- BaAuAs (No. 194): PET-OMAD-S (machine-learned potential) Voigt–Reuss–Hill shear modulus 31.08 GPa, aggregate Young's modulus Y (VRH) 78.83 GPa, elastic stiffness constant C11 120.5 GPa, elastic stiffness constant C12 43.30 GPa, elastic stiffness constant C13 33.87 GPa, elastic stiffness constant C33 69.40 GPa
- ScGaAlN₃ (No. 156): PET-MAD-S 1.6 (machine-learned potential) Voigt–Reuss–Hill shear modulus 148.4 GPa, aggregate Young's modulus Y (VRH) 368.5 GPa, elastic stiffness constant C11 485.7 GPa, elastic stiffness constant C12 142.2 GPa, elastic stiffness constant C13 86.39 GPa, elastic stiffness constant C33 534.4 GPa